HgCd4O5 (I4/m); GGA-PBEsol; lowest optical phonon at the zone centre (negative if imaginary): 79.47 cm⁻¹